Calculated properties

Q: What does DFT (r2SCAN) give for Ca2Pt9Ga6 in P6/mmm?
A: The plasma frequency is 5.68 eV, the RMS Fermi velocity is 8.43 ×10⁵ m/s, the resistivity–mean free path product (ρλ) is 14.2 ×10⁻¹⁶ Ω m², the lowest plasma frequency ωp is 3.58 eV, the ħω_p (max) is 8.43 eV and the best-axis ρλ is 7.30 ×10⁻¹⁶ Ω m².

Task: estimate the DFT (r2SCAN) result for Eu2TlIn3 in P3m1.
Answer: plasma frequency 1.75 eV, RMS Fermi velocity 4.66 ×10⁵ m/s, resistivity–mean free path product (ρλ) 78.6 ×10⁻¹⁶ Ω m², lowest plasma frequency ωp 1.29 eV, ħω_p (max) 1.94 eV and best-axis ρλ 65.2 ×10⁻¹⁶ Ω m²

Task: estimate the DFT (r2SCAN) result for Eu3Cu8Sn4 in P63mc.
Answer: plasma frequency 1.26 eV, RMS Fermi velocity 1.51 ×10⁵ m/s, resistivity–mean free path product (ρλ) 51.7 ×10⁻¹⁶ Ω m², lowest plasma frequency ωp 1.14 eV, ħω_p (max) 1.31 eV and best-axis ρλ 48.8 ×10⁻¹⁶ Ω m²

Task: estimate the DFT (r2SCAN) result for RhPd3In4 in P4/mmm.
Answer: plasma frequency 6.09 eV, RMS Fermi velocity 8.10 ×10⁵ m/s, resistivity–mean free path product (ρλ) 11.5 ×10⁻¹⁶ Ω m², lowest plasma frequency ωp 5.94 eV, ħω_p (max) 6.16 eV and best-axis ρλ 10.9 ×10⁻¹⁶ Ω m²

Task: estimate the DFT (r2SCAN) result for ZrAu6Al2 in P-3m1.
Answer: plasma frequency 4.69 eV, RMS Fermi velocity 5.94 ×10⁵ m/s, resistivity–mean free path product (ρλ) 14.5 ×10⁻¹⁶ Ω m², lowest plasma frequency ωp 3.45 eV, ħω_p (max) 5.20 eV and best-axis ρλ 12.2 ×10⁻¹⁶ Ω m²

Q: What does DFT (r2SCAN) give for YPd3Ge2 in C2/m?
A: The plasma frequency is 2.95 eV, the RMS Fermi velocity is 3.60 ×10⁵ m/s, the resistivity–mean free path product (ρλ) is 22.7 ×10⁻¹⁶ Ω m², the lowest plasma frequency ωp is 2.58 eV, the ħω_p (max) is 3.33 eV and the best-axis ρλ is 18.7 ×10⁻¹⁶ Ω m².

Q: What does DFT (r2SCAN) give for Hf10CuSb5 in I422?
A: The plasma frequency is 2.48 eV, the RMS Fermi velocity is 3.22 ×10⁵ m/s, the resistivity–mean free path product (ρλ) is 28.1 ×10⁻¹⁶ Ω m², the lowest plasma frequency ωp is 1.74 eV, the ħω_p (max) is 3.52 eV and the best-axis ρλ is 15.1 ×10⁻¹⁶ Ω m².

Task: estimate the DFT (r2SCAN) result for HfMn2 in P63/mmc.
Answer: plasma frequency 1.99 eV, RMS Fermi velocity 2.25 ×10⁵ m/s, resistivity–mean free path product (ρλ) 29.7 ×10⁻¹⁶ Ω m², lowest plasma frequency ωp 1.76 eV, ħω_p (max) 2.39 eV and best-axis ρλ 21.4 ×10⁻¹⁶ Ω m²

Q: What does DFT (r2SCAN) give for V2W4Al3C3 in C2/c?
A: The plasma frequency is 3.95 eV, the RMS Fermi velocity is 3.36 ×10⁵ m/s, the resistivity–mean free path product (ρλ) is 12.1 ×10⁻¹⁶ Ω m², the lowest plasma frequency ωp is 2.63 eV, the ħω_p (max) is 4.47 eV and the best-axis ρλ is 9.79 ×10⁻¹⁶ Ω m².

Q: What does r²SCAN+rVV10 give for Sr2InBiN in P4/mmm?
A: The plasma frequency is 3.19 eV, the RMS Fermi velocity is 8.35 ×10⁵ m/s, the resistivity–mean free path product (ρλ) is 42.1 ×10⁻¹⁶ Ω m², the lowest plasma frequency ωp is 2.09 eV, the ħω_p (max) is 4.66 eV and the best-axis ρλ is 21.1 ×10⁻¹⁶ Ω m².

Task: estimate the DFT (r2SCAN) result for Ca3GaSn3 in C2/m.
Answer: plasma frequency 1.84 eV, RMS Fermi velocity 3.07 ×10⁵ m/s, resistivity–mean free path product (ρλ) 48.0 ×10⁻¹⁶ Ω m², lowest plasma frequency ωp 1.53 eV, ħω_p (max) 2.02 eV and best-axis ρλ 39.1 ×10⁻¹⁶ Ω m²

Q: What does DFT (r2SCAN) give for NbV3W4 in P4/mmm?
A: The plasma frequency is 7.28 eV, the RMS Fermi velocity is 6.24 ×10⁵ m/s, the resistivity–mean free path product (ρλ) is 6.53 ×10⁻¹⁶ Ω m², the lowest plasma frequency ωp is 7.21 eV, the ħω_p (max) is 7.41 eV and the best-axis ρλ is 6.49 ×10⁻¹⁶ Ω m².

Q: What does DFT (r2SCAN) give for Fe2Pd3Au3 in Pmmm?
A: The plasma frequency is 3.04 eV, the RMS Fermi velocity is 3.86 ×10⁵ m/s, the resistivity–mean free path product (ρλ) is 22.9 ×10⁻¹⁶ Ω m², the lowest plasma frequency ωp is 2.15 eV, the ħω_p (max) is 3.50 eV and the best-axis ρλ is 16.8 ×10⁻¹⁶ Ω m².

Q: What does DFT (r2SCAN) give for BaCa2Ag2 in Cmc21?
A: The plasma frequency is 2.53 eV, the RMS Fermi velocity is 3.33 ×10⁵ m/s, the resistivity–mean free path product (ρλ) is 28.1 ×10⁻¹⁶ Ω m², the lowest plasma frequency ωp is 2.27 eV, the ħω_p (max) is 2.66 eV and the best-axis ρλ is 25.3 ×10⁻¹⁶ Ω m².

Q: What does DFT (r2SCAN) give for LaIrZn in Pnma?
A: The plasma frequency is 2.70 eV, the RMS Fermi velocity is 3.39 ×10⁵ m/s, the resistivity–mean free path product (ρλ) is 25.1 ×10⁻¹⁶ Ω m², the lowest plasma frequency ωp is 2.15 eV, the ħω_p (max) is 3.24 eV and the best-axis ρλ is 17.3 ×10⁻¹⁶ Ω m².

Q: What does DFT (r2SCAN) give for Ca2Pt2Ga in Immm?
A: The plasma frequency is 4.33 eV, the RMS Fermi velocity is 6.05 ×10⁵ m/s, the resistivity–mean free path product (ρλ) is 17.6 ×10⁻¹⁶ Ω m², the lowest plasma frequency ωp is 2.78 eV, the ħω_p (max) is 6.28 eV and the best-axis ρλ is 9.88 ×10⁻¹⁶ Ω m².

Q: What does DFT (r2SCAN) give for YNi2Al2 in I4/mmm?
A: The plasma frequency is 5.04 eV, the RMS Fermi velocity is 4.70 ×10⁵ m/s, the resistivity–mean free path product (ρλ) is 9.84 ×10⁻¹⁶ Ω m², the lowest plasma frequency ωp is 4.54 eV, the ħω_p (max) is 5.27 eV and the best-axis ρλ is 8.72 ×10⁻¹⁶ Ω m².

Task: estimate the DFT (r2SCAN) result for ZrTi2In in P4/mmm.
Answer: plasma frequency 2.36 eV, RMS Fermi velocity 2.38 ×10⁵ m/s, resistivity–mean free path product (ρλ) 24.5 ×10⁻¹⁶ Ω m², lowest plasma frequency ωp 2.04 eV, ħω_p (max) 2.50 eV and best-axis ρλ 22.0 ×10⁻¹⁶ Ω m²

Task: estimate the DFT (r2SCAN) result for MgNi9Ge2 in P4/mmm.
Answer: plasma frequency 2.75 eV, RMS Fermi velocity 2.24 ×10⁵ m/s, resistivity–mean free path product (ρλ) 17.8 ×10⁻¹⁶ Ω m², lowest plasma frequency ωp 2.42 eV, ħω_p (max) 2.90 eV and best-axis ρλ 16.5 ×10⁻¹⁶ Ω m²

Q: What does DFT (r2SCAN) give for W2Mn3Si in R-3m?
A: The plasma frequency is 2.22 eV, the RMS Fermi velocity is 2.04 ×10⁵ m/s, the resistivity–mean free path product (ρλ) is 22.8 ×10⁻¹⁶ Ω m², the lowest plasma frequency ωp is 2.02 eV, the ħω_p (max) is 2.32 eV and the best-axis ρλ is 21.0 ×10⁻¹⁶ Ω m².

Task: estimate the DFT (r2SCAN) result for BaAg7Zn5 in Imm2.
Answer: plasma frequency 5.28 eV, RMS Fermi velocity 7.60 ×10⁵ m/s, resistivity–mean free path product (ρλ) 14.2 ×10⁻¹⁶ Ω m², lowest plasma frequency ωp 5.07 eV, ħω_p (max) 5.63 eV and best-axis ρλ 12.6 ×10⁻¹⁶ Ω m²

Task: estimate the DFT (r2SCAN) result for Sc8ZrN6 in R-3.
Answer: plasma frequency 3.15 eV, RMS Fermi velocity 4.07 ×10⁵ m/s, resistivity–mean free path product (ρλ) 21.1 ×10⁻¹⁶ Ω m², lowest plasma frequency ωp 1.46 eV, ħω_p (max) 3.72 eV and best-axis ρλ 15.5 ×10⁻¹⁶ Ω m²

Q: What does DFT (r2SCAN) give for LaInSn2 in P4/mmm?
A: The plasma frequency is 6.09 eV, the RMS Fermi velocity is 9.14 ×10⁵ m/s, the resistivity–mean free path product (ρλ) is 13.0 ×10⁻¹⁶ Ω m², the lowest plasma frequency ωp is 5.86 eV, the ħω_p (max) is 6.20 eV and the best-axis ρλ is 12.7 ×10⁻¹⁶ Ω m².

Task: estimate the DFT (r2SCAN) result for HfNbGaC in P-3m1.
Answer: plasma frequency 3.00 eV, RMS Fermi velocity 4.35 ×10⁵ m/s, resistivity–mean free path product (ρλ) 25.6 ×10⁻¹⁶ Ω m², lowest plasma frequency ωp 2.97 eV, ħω_p (max) 3.02 eV and best-axis ρλ 25.3 ×10⁻¹⁶ Ω m²

Task: estimate the DFT (r2SCAN) result for Ba2InGa3Sn4 in P-4m2.
Answer: plasma frequency 5.18 eV, RMS Fermi velocity 9.12 ×10⁵ m/s, resistivity–mean free path product (ρλ) 18.8 ×10⁻¹⁶ Ω m², lowest plasma frequency ωp 1.42 eV, ħω_p (max) 6.27 eV and best-axis ρλ 13.2 ×10⁻¹⁶ Ω m²

Task: estimate the DFT (r2SCAN) result for Rh2GaAl8 in C2/m.
Answer: plasma frequency 4.49 eV, RMS Fermi velocity 7.12 ×10⁵ m/s, resistivity–mean free path product (ρλ) 18.8 ×10⁻¹⁶ Ω m², lowest plasma frequency ωp 3.92 eV, ħω_p (max) 5.01 eV and best-axis ρλ 14.3 ×10⁻¹⁶ Ω m²

Q: What does DFT (r2SCAN) give for CrFeSb4 in P2/m?
A: The plasma frequency is 1.70 eV, the RMS Fermi velocity is 2.00 ×10⁵ m/s, the resistivity–mean free path product (ρλ) is 41.8 ×10⁻¹⁶ Ω m², the lowest plasma frequency ωp is 1.08 eV, the ħω_p (max) is 2.37 eV and the best-axis ρλ is 26.6 ×10⁻¹⁶ Ω m².

Q: What does DFT (r2SCAN) give for YAg6In6 in Immm?
A: The plasma frequency is 4.96 eV, the RMS Fermi velocity is 8.11 ×10⁵ m/s, the resistivity–mean free path product (ρλ) is 17.3 ×10⁻¹⁶ Ω m², the lowest plasma frequency ωp is 4.78 eV, the ħω_p (max) is 5.10 eV and the best-axis ρλ is 16.0 ×10⁻¹⁶ Ω m².

Task: estimate the DFT (r2SCAN) result for TaMnRu2 in P4/mmm.
Answer: plasma frequency 4.17 eV, RMS Fermi velocity 4.92 ×10⁵ m/s, resistivity–mean free path product (ρλ) 16.1 ×10⁻¹⁶ Ω m², lowest plasma frequency ωp 4.12 eV, ħω_p (max) 4.26 eV and best-axis ρλ 15.6 ×10⁻¹⁶ Ω m²

Task: estimate the DFT (r2SCAN) result for Pd4Ag3Au in I4/mmm.
Answer: plasma frequency 6.16 eV, RMS Fermi velocity 7.78 ×10⁵ m/s, resistivity–mean free path product (ρλ) 11.2 ×10⁻¹⁶ Ω m², lowest plasma frequency ωp 6.11 eV, ħω_p (max) 6.26 eV and best-axis ρλ 10.9 ×10⁻¹⁶ Ω m²

Task: estimate the DFT (r2SCAN) result for ZrTi6Mo2 in P-3m1.
Answer: plasma frequency 2.85 eV, RMS Fermi velocity 2.21 ×10⁵ m/s, resistivity–mean free path product (ρλ) 14.6 ×10⁻¹⁶ Ω m², lowest plasma frequency ωp 2.21 eV, ħω_p (max) 3.12 eV and best-axis ρλ 12.3 ×10⁻¹⁶ Ω m²

Q: What does DFT (r2SCAN) give for Y2Sc3Cu2 in C2/m?
A: The plasma frequency is 1.91 eV, the RMS Fermi velocity is 2.21 ×10⁵ m/s, the resistivity–mean free path product (ρλ) is 33.0 ×10⁻¹⁶ Ω m², the lowest plasma frequency ωp is 1.23 eV, the ħω_p (max) is 2.62 eV and the best-axis ρλ is 20.0 ×10⁻¹⁶ Ω m².